With PBE, we obtain for Si3CGe2 (I-4m2) a conventional cell volume of 211.1 Å³, a number of atoms in the cell of 12 and a volume per atom of 17.59 Å³.

With r2SCAN, we obtain for EuMgPd (Pnma) a conventional cell volume (12 atoms) of 280.9 Å³ and a volume per atom of 23.41 Å³.

Calculations on TaP (P-6m2) with r2SCAN yield a conventional cell volume (2 atoms) of 31.61 Å³.

Calculations on K2LiGaF6 (Fm-3m) with PET-MAD-S 1.6 (machine-learned potential) yield a conventional cell volume (40 atoms) of 498.1 Å³.